strontium magnesium zinc fluoride (SrMgZnF6) (P-31c, No. 163), O_{F} by r²SCAN with HSE06 band edges => ZPL position for hole capture by a center of charge -1 3.95 eV
intermetallic Sc6RhSn2 (P-62m, No. 189) by DFT (r2SCAN) => site-projected magnetic moment of Rh 0.10 μB, site-projected magnetic moment of Sn -0.05 μB
Zr8CN2 (C2/m, No. 12) by DFT (r2SCAN) => nearest-neighbour Zr–N distance 2.20 Å, nearest-neighbour Zr–C distance 2.26 Å
calcium manganese tungsten oxide (Ca3Mn2WO9) (P21/c, No. 14) by r²SCAN+U => depth of the other spin channel's band edge below the valence band maximum 1.65 eV, E_CBM(opposite spin) − E_CBM 1.68 eV
cobalt tin sulfide (Co3Sn2S2) (R-3m, No. 166) by DFT (r2SCAN) => principal EFG component V_zz at the Co site 2.02 ×10²¹ V/m², EFG asymmetry (Co) 0.08, magnitude of e²qQ/h at the Co site 20.5 MHz, highest NQR transition frequency for Co 4.40 MHz, principal EFG component V_zz at the S site -3.52 ×10²¹ V/m², EFG asymmetry (S) 0.00
thallium zinc scandium fluoride (TlZnScF6) (Imma, No. 74) by DFT (r2SCAN) => theoretical SOC-corrected minimum direct gap 4.18 eV
Zn0.1875Mg0.8125Se0.625Te0.375/GaSb on GaSb(110) by HSE06 + spin-orbit coupling => valence band offset E_v(Zn0.1875Mg0.8125Se0.625Te0.375) − E_v(GaSb) -1.77 eV, theoretical E_g(Zn0.1875Mg0.8125Se0.625Te0.375) 2.62 eV, theoretical E_g(GaSb) 0.593 eV
SiS2-type BeBr2 by DFT (r2SCAN) => one-dimensional root-mean-square displacement of beryllium at 0 K 7.5 pm, one-dimensional root-mean-square displacement of beryllium at 300 K 16.7 pm, one-dimensional root-mean-square displacement of bromine at 0 K 5.4 pm, one-dimensional root-mean-square displacement of bromine at 300 K 17.7 pm
lithium silicide (Li2Si) (R-3m, No. 166) by DFT (r2SCAN) => r.m.s. velocity on the Fermi surface 8.06 10⁵ m/s
alpha-Sr2VO4 (I4/mmm) by PBEsol+DMFT => maximum long-time d-shell magnetic moment in the paramagnetic phase 0.688 μB, max. instantaneous d moment 1.577 μB, quasiparticle mass renormalisation 2.157
Ba2Pt4GeSb3 (P-4m2, No. 115) by DFT (r2SCAN) => E_form -0.87 eV per atom
Al4CO4 (Cmc21, No. 36) by DFT (r2SCAN) => elastic shear modulus 73.1 GPa, elastic modulus 186 GPa, ν 0.27, density 2.74 g cm⁻³, bulk modulus under hydrostatic loading 134 GPa, elastic anisotropy (universal index) 0.27
CsOH·3H2O (P21/c), Ba on Cs's site by r²SCAN+rVV10 with HSE06 band edges => (+1/0) level relative to the valence band maximum 6.04 eV, (+1/0) level's depth below the conduction band minimum 0.47 eV
intermetallic TiPtCu4 (F-43m, No. 216), Ta_{Ti}, substitution level 1/4 by r²SCAN-L (remark: doubtful: it includes the strain energy of another functional's geometry) => substitution energy 0.58 eV
CoAl2F9 (C2/m) by r²SCAN+U => total magnetic moment per atom 0.00 μB per atom
ordered Hf1.5Zr0.5Pt (P4mm, No. 99) by DFT (r2SCAN) => reflectance trough wavelength 480 nm, reflectance at the dip minimum 51 %
rubidium dysprosium holmium sulfide (Rb3DyHo2S6) (C2/m, No. 12) by r²SCAN+rVV10 => E(VB) − E(VB−1) 0.00 eV
C18H28Br2 (P-1) by r²SCAN+rVV10 => electron density-of-states effective mass 4.5 m_e, conduction-band effective DOS at 300 K 2.4e+20 cm⁻³, energy separation to the next conduction band 0.22 eV, valence-band hole effective mass 12 m_e, density-of-states mass m_d* for holes 10 m_e, VB effective density of states at 300 K 8.3e+20 cm⁻³
DyWO4Br (P-1) by DFT (r2SCAN) (remark: without LO-TO splitting) => highest optical phonon frequency at Γ 997 cm^-1
palladium telluride (Pd13Te2) (P-1, No. 2) by DFT (r2SCAN) => density 11.44 g cm⁻³, energy relative to competing phases 19 meV/atom, cohesive energy 4.00 eV per atom, DOS at the Fermi level 0.66 per eV per atom
AgCd2GaSe4 (I-42m) by r²SCAN + spin-orbit coupling (remark: The undoped crystal's own electrons and holes change the coefficient by 10 μV/K or more up to 10¹⁸ per cm³ at 900 K, and the second set's often at heavier doping and lower temperature too. Those values hang on the gap, and on giving electrons and holes the same relaxation time. r2SCAN usually makes a gap too narrow. HSE06 gives these bands a gap of 1.39 eV) => thermopower of the undoped material at 600 K assuming DOS-proportional scattering -713 uV/K, thermopower of the undoped material at 900 K assuming DOS-proportional scattering -458 uV/K
intermetallic CrFe4 (Fmmm, No. 69) by DFT (r2SCAN) => site-projected magnetic moment of Cr -0.64 μB
SbAsO4 (P21/m, No. 11) by r²SCAN+rVV10 => elastic shear modulus 21.7 GPa, elastic modulus 54.7 GPa, ν 0.26, density 4.94 g cm⁻³, bulk modulus under hydrostatic loading 32.6 GPa, elastic anisotropy (universal index) 4.0
intermetallic CaY4 (I4/m, No. 87) by DFT (r2SCAN) => volume 35.1 Å³ per atom